Simulation summary

compound, symmetry, method, volume of the conventional unit cell (9 atoms) [Å³]
HoRhPb, P-62m, DFT (PBE), 197.6